Simulation summary

Task: estimate the HISS result for Ca₃ZrPd₄(110) (No. 123) (7.2 Å thick layer) (remark: doubtful).
Answer: density of states within about 0.2 eV of the Fermi level 0.415 states/eV per atom

Task: estimate the r²SCAN+U result for Ca3MgFe2(CO3)6 (P-1) (at 300 K).
Answer: cubic forces at classical thermal displacements percent of harmonic 13 and four phonon percent of heat carrying phonons scattering 13

Task: estimate the DFT-PBEsol result for Nb5Mo3C4 (Cm).
Answer: volume 13.2 Å³/atom

Task: estimate the DFT-r2SCAN result for Cu₂Au₈Al₃ (No. 65).
Answer: absorption of a small sphere in water (400 to 700 nm) 20 μm²/μm³ and absorption of a small sphere in water (700 to 1350 nm) 1.8 μm²/μm³